ordered Cs₀.₅Rb₁.₅Se (Pmc2₁) was studied in r²SCAN+rVV10, where its unit cell volume (12 atoms) equals 467.2 Å³ and its volume per atom equals 38.93 Å³.
CrMn₂ScN (P4/mmm) was studied in PET-OMat-S (machine-learned potential), where its unit cell volume equals 117.7 Å³ and its number of formula units Z equals 2.
Ag2CdGeS4 (Pmn21) was studied in r²SCAN+rVV10, where its unit cell volume equals 362.1 Å³, its number of atoms in the cell equals 16 and its volume per atom equals 22.63 Å³.
Pb3O4 (P-421c) was studied in r2SCAN, where its unit cell volume (Z = 8) equals 1062 Å³.
Within r²SCAN+rVV10, ordered PbSe₀.₈Te₀.₂ (I4/m) is found to have a unit cell volume (20 atoms) of 598.8 Å³ and a volume per atom of 29.94 Å³.
rock salt SrO was studied in LDA, where its unit cell volume (8 atoms) equals 129.9 Å³ and its volume per atom equals 16.24 Å³.
CoIr₃C (P4/mmm) was studied in LDA, where its unit cell volume (5 atoms) equals 59.97 Å³.
Within MACE-MPA-0 (machine-learned potential), Ni₄PdCuSn₂ (R3̄m) is found to have a unit cell volume (hexagonal axes, 24 atoms) of 329.8 Å³.